Computed values

At the LDA level, As1 B4 N3 in P4̄3m, cubic shows a volume of the conventional unit cell of 60.24 Å³ and a number of atoms in the cell of 8. At the SG4 level, Pt1 Ta4 in C2/m, monoclinic shows a volume of the conventional unit cell (10 atoms) of 170.0 Å³. At the PET-OMat-S (machine-learned potential) level, Cu1 O2 Rh1 in I4₁/amd, tetragonal shows a volume of the conventional unit cell of 346.3 Å³ and a number of atoms in the cell of 32. According to r²SCAN, Ba2 Li1 O6 Ru1 in Fm3̄m, cubic has a volume of the conventional unit cell (40 atoms) of 522.5 Å³. At the r²SCAN+rVV10 level, PuBr3-type NdBr₃ shows a volume of the conventional unit cell of 477.1 Å³ and a number of formula units Z of 4. According to HSE06, Li10BaLa4Al4SiO20 in Cm has a volume of the conventional unit cell of 913.6 Å³ and a number of atoms in the cell of 80. According to r²SCAN, Cu1 Pd2 Y2 in C2/m, monoclinic has a volume of the conventional unit cell of 402.8 Å³ and a number of formula units Z of 4. According to PBEsol, Ca1 O6 Pb1 Zr2 in P4/mmm, tetragonal has a volume of the conventional unit cell of 139.9 Å³, a number of atoms in the cell of 10 and a volume per atom of 13.99 Å³. According to rev-vdW-DF2, LiSn2As2 in R-3m has a volume of the conventional unit cell (hexagonal axes) of 354.6 Å³ and a number of atoms in the cell of 15. At the PBEsol level, Cd6 S2 Se1 Te3 in Cm, monoclinic shows a volume of the conventional unit cell of 715.7 Å³ and a number of atoms in the cell of 24. According to PBEsol, Ga1 Ru4 Zr3 in C2/m, monoclinic has a volume of the conventional unit cell of 255.9 Å³, a number of atoms in the cell of 16 and a volume per atom of 15.99 Å³. According to PBEsol, Bi in I4₁/amd, tetragonal has a volume of the conventional unit cell of 128.6 Å³ and a number of atoms in the cell of 4. At the PBE+D3(BJ) level, As2SSeBr2 in P21/m shows a volume of the conventional unit cell of 293.4 Å³ and a number of atoms in the cell of 12. According to r²SCAN, Al12 Si1 in Im3̄, cubic has a volume of the conventional unit cell (Z = 2) of 430.8 Å³. According to PBEsol, Ca1 P1 Pd1 in P6₃/mmc, hexagonal has a volume of the conventional unit cell (6 atoms) of 116.7 Å³. According to r²SCAN, Ag1 O8 P2 Pu1 in P1̄, triclinic has a volume of the conventional unit cell (12 atoms) of 176.3 Å³. According to MS1, Hg1 Na2 S4 Si1 in I4̄2m, tetragonal has a volume of the conventional unit cell (16 atoms) of 389.9 Å³. According to PBE, Mn3 Ni1 O8 Zn1 in Cm, monoclinic has a volume of the conventional unit cell (26 atoms) of 267.3 Å³ and a volume per atom of 10.28 Å³. According to r²SCAN, B1 H3 Na1 in C2/m, monoclinic has a volume of the conventional unit cell (20 atoms) of 190.6 Å³. At the r²SCAN+U level, V2Mo2O11 in P21/m shows a volume of the conventional unit cell of 395.1 Å³ and a number of atoms in the cell of 30. At the SG4 level, RuZrNbN2 in R3m shows a volume of the conventional unit cell (hexagonal axes) of 182.1 Å³ and a number of formula units Z of 3. According to rVV10, herzenbergite (SnS) has a volume of the conventional unit cell (Z = 4) of 207.7 Å³. According to LDA, Br1 Na2 P1 Pb1 in Cmmm, orthorhombic has a volume of the conventional unit cell (Z = 2) of 269.1 Å³. According to r²SCAN, Al3 Ge2 Hf3 Ni1 in P6̄2m, hexagonal has a volume of the conventional unit cell of 148.0 Å³ and a number of formula units Z of 1.